Calculated properties

Within r2SCAN+rVV10, GaTi2N in R-3m (+0.75% shear strain between [1-100] and [0001]) is found to have a calculated energy gap of 0.00 eV.

In6Sr5Ba in Cmmm was studied in r2SCAN meta-GGA, where its 400–700 nm absorption cross section per volume of a sphere in water in the small-particle limit equals 28 μm²/μm³ and its 700–1350 nm absorption cross section per volume of a sphere in water in the small-particle limit equals 6.9 μm²/μm³.

Pt10LaCaSb2 in R-3 was studied in r2SCAN meta-GGA, where its Sb 5s PDOS per atom integrated over occupied states equals 1.6, its barycentre of the filled part of the Sb 5s band referenced to the Fermi energy equals -10.14 eV, its Sb 5p PDOS per atom integrated over occupied states equals 3.2 and its barycentre of the filled part of the Sb 5p band referenced to the Fermi energy equals -4.66 eV.

Within PET-MAD corrected by r2SCAN, by classical dynamics, Zr4Cu3N4S4 in R-3m (element: Cu, temperature: 600, vacancies: 0) is found to have a log₁₀ D*_Cu (600 K, perfect crystal, value or upper limit) of -6.04 log₁₀ of cm²/s and an Ea for Cu diffusion (perfect lattice, DFT-corrected MLIP-MD) of 0.31 eV.

Within PET-MAD-S 1.6 (machine-learned potential), Cd3Tl3Zr in R-3m (1 + 1 superlattice) is found to have an atomic volume of 25.2 Å^3/atom.

Ni2Pd2GeSi in P4mm was studied in r2SCAN meta-GGA, where its a-axis lattice constant equals 3.568 Å and its lattice parameter c equals 6.141 Å.

Ni4Pt3Mn in P4/mmm (-0.5% biaxial strain in the (001) plane) was studied in r2SCAN meta-GGA (remark: not the ground state), where its atomic volume equals 12.9 Å^3/atom.

Germanium-site antimony in Al2Ge2O7 in C2/c was studied in r2SCAN with HSE06 band edges, where its emission linewidth at 300 K for hole capture by the 0 charge state equals 0.80 eV.

Within HSE06 hybrid DFT, an oxygen interstitial in a-O62.5Al25Hf12.5 (mean over sites) (remark: this method missed its lab check; a learned potential made the glass) is found to have a vertical CTL (-1 → -2) vs. VBM of 3.94 eV and an EC − Et, vertical transition -1 → -2 of 1.79 eV.

Within SevenNet-0 (machine-learned potential), Cs3FI2 in P-3m1 (remark: doubtful: it relaxed to a cell whose proportions differ from the given one's by over 8%) is found to have a B0 of 14 GPa.

TlEuCl3 in Cmcm was studied in r2SCAN+rVV10, where its site-projected magnetic moment of Eu equals 6.84 μ_B.

Within r2SCAN+D3(BJ), CaN2Cl2 in C2/m (+1.6% biaxial strain in the (001) plane) is found to have a lowest optical-branch frequency at the BZ center (negative for an imaginary mode) of 37.74 cm^-1.

Within r2SCAN meta-GGA, Sb2TeO6 in Ccce is found to have an onset energy of strong light absorption (abs. coeff. 10/μm) of 2.387 eV, a power reflection coefficient at 589 nm of 24.34 %, a real refractive index (589 nm) of 2.945, an optical extinction coefficient at a wavelength of 589 nm of 0.087, a real refractive index (193 nm) of 2.091 and an optical extinction coefficient at a wavelength of 193 nm of 1.497.

Within r2SCAN meta-GGA, NASICON NaZr2P3O12 is found to have a B0 of 94 GPa.

C15H10N4O2 in P-1 was studied in r2SCAN+rVV10, where its N 2p PDOS per atom integrated over occupied states equals 3.2 and its band center ε_2p − E_VBM of occupied N states equals -4.60 eV.

Within r2SCAN meta-GGA, the (100) surface of NaMgH3 in Pnma is found to have a specific surface energy of 0.58 J m-2.

Within r2SCAN + spin-orbit coupling, MnAuZn4 in P6/mmm is found to have a magnetic anisotropy constant K of -1.86 MJ/m³ and a MCA energy of -1.0 meV per magnetic atom.

Within GGA-PBEsol, Ca5S4Se in I4/mmm is found to have a B0 of 59 GPa.

CaAgN in I4/mmm was studied in r2SCANh, where its calculated energy gap equals 0.65 eV.

Oxygen-site hydrogen in a-O66.67Zr16.67Si16.67 (mean over sites) was studied in HSE06 hybrid DFT (remark: this method missed its lab check; a learned potential made the glass; only 3 of 6 sites gave a value), where its vertical CTL (0 → +1) vs. VBM equals 3.36 eV, its EC − Et, vertical transition 0 → +1 equals 2.23 eV, its vertical CTL (-1 → 0) vs. VBM equals 1.96 eV and its EC − Et, vertical transition -1 → 0 equals 3.53 eV.

Ni11Zr9 in I4/m was studied in r2SCAN meta-GGA, where its partial DOS of Zr 4d states at EF per eV and Zr atom equals 0.66 and its partial DOS of Ni 3d states at EF per eV and Ni atom equals 0.33.

tavorite-type LiFeSO4F was studied in r2SCAN+U, where its energy above hull (E_hull) equals 9 meV/atom and its theoretical density equals 3.23 g/cm³. In experiments on LiFeSO4F (P-1), the density is 3.23 g/cm³ (triclinic).

Within GGA-PBEsol, PbCoRuO6 in P312 is found to have an atomic volume of 12.1 Å^3/atom.

Within r2SCAN+rVV10 with HSE06 band edges, the NiSi2 (110)/1L-MoTe2 junction (remark: this method failed a lab check: a barrier's change between two contacts, against spectra) is found to have an n-type Schottky barrier height of 0.797 eV and a p-type Schottky barrier height of 0.578 eV.

Within r2SCAN meta-GGA, AuSbSe in Pm is found to have a product of resistivity and electron mean free path along the least favourable axis of 75.6 ×10⁻¹⁶ Ω m².

LiVF3 in R3c (temperature: 300) was studied in Boltzmann equation in r2SCAN+U (remark: without scattering by spins), where its κl,avg at T = 300 K from r²SCAN+U equals 3.56 W m-1 K-1, its lattice thermal conductivity along the least conductive direction at 300 K (BTE, r2SCAN+U) equals 3.46 W m-1 K-1 and its r2SCAN+U Boltzmann-transport phonon thermal conductivity anisotropy factor (highest/lowest direction) at T = 300 K equals 1.08.

Zinc-site lithium in Zn3YN3 in P63/mmc (site 4f at 1/3 2/3 0.63) was studied in r2SCAN with HSE06 band edges, where its transition level ε(-1/0) measured from the VBM equals 0.03 eV and its transition level ε(-1/0) measured down from the CBM equals 1.82 eV.

YC2 on 6H-SiC(0001) was studied in r2SCAN meta-GGA, where its interface energy per unit area equals 1.61 J m-2.

HfIn2O5 in Cmcm was studied in r2SCAN+D3(BJ)-ATM, where its atomic volume equals 14.2 Å^3/atom.

GdCsS2 in P63/mmc was studied in r2SCAN+rVV10 and HSE06, where its low-frequency dielectric constant equals 11.4.

HgPbNa2Cl6 in R3 (-0.75% uniaxial strain along [1-100]) was studied in SOGGA, where its mean electronic dielectric constant ε∞ equals 3.869 and its n∞ (orientational average) equals 1.967.

Within r2SCAN meta-GGA, Ru4CaB4 in P42/n (remark: metallic, and in good metals electrons carry most of the heat) is found to have a Pugh's ratio B/G of 2.64, a speed of sound (longitudinal) of 6.84 km s⁻¹, a transverse wave speed cT of 3.43 km s⁻¹, a Debye-averaged speed of sound of 3.85 km s⁻¹, a Debye temperature θD of 496 K and a κL,min of 1.4 W m-1 K-1.